Computed values

α-Co (P6_3/mmc, hexagonal)
functional: revPBE
unit cell volume (2 atoms): 22.18 Å³